Calculated properties

According to r2SCAN+rVV10, Ca3AsN (#62) has a unit cell volume of 422.4 Å³ and a number of atoms in the cell of 20.

At the PBE+D3(BJ) level, BiSbTe2 (#156) shows a conventional cell volume of 388.7 Å³ and a number of atoms in the cell of 12.